LuIr2 in Fd-3m by r2SCAN+D3 => formation energy -0.87 eV/atom
hexagonal Al3Zn2NiY3 in P-62m by SevenNet-l3i5 (machine-learned potential) => formation energy -0.55 eV/atom
CuZnScO3 in P3m1 by optB88-vdW (remark: doubtful: it includes the strain energy of another functional's geometry) => formation energy -2.15 eV/atom
monoclinic ThRbTe2Br in P2_1/m by r2SCAN+rVV10 => formation energy -1.60 eV/atom
tetragonal MgPb3Se4 in I4/mmm by LAK => formation energy -0.79 eV/atom
monoclinic MgBa2Cl6 in P2_1/c by r2SCAN+rVV10 => formation energy -2.76 eV/atom
monoclinic PtPd3Te in C2/m by DFT-r2SCAN => formation energy -0.14 eV/atom
orthorhombic CuIr4B3 in Pmmm by DFT-r2SCAN => formation energy -0.22 eV/atom